Calculated properties

Crystal, Space group, System, Functional, Remark, Result
InAl₃As₄, P4̄3m, antisite As on the In sublattice (As_{In}), HSE06, -, "E_ZPL (hole capture, initial charge 0) 1.12 eV; relaxation energy for hole capture in charge state 0 0.15 eV; mean phonon energy ħω for hole capture at q = 0 35 meV; lower bound on the Huang–Rhys factor S for hole capture in charge state 0 4.2; classical hole capture barrier from the configuration coordinate diagram (initial charge 0) 1.64 eV; peak photon energy emitted if hole capture by the 0 charge state is radiative 0.98 eV"
MnNb(PO₄)₂, P2₁/m, -, r²SCAN+U, -, absolute difference between majority- and minority-spin VBM energies 1.42 eV; conduction band edge splitting ΔEc between spin channels 0.47 eV
"interface of PbTi0.25Zr0.75O3 with Sr0.5Pb0.5Zr0.75Ti0.25O3, (001) orientation, at the in-plane lattice constant of PbTi0.25Zr0.75O3", -, -, a dielectric-dependent hybrid + SOC, this method failed a lab check: barrier for electrons, conduction band offset of the second layer with respect to the first layer 0.165 eV
Ba₂MgBi₂, Cmc2₁, -, r²SCAN+rVV10, -, V/N 40 Å³ per atom